First-principles data

| Compound | Symmetry | Functional | Fröhlich-model mass m* of valence-band holes [mₑ] | me* (Fröhlich model) [mₑ] |
|---|---|---|---|---|
| ZnWO4 | P2/c | r2SCAN | 2.0 | 1.5 |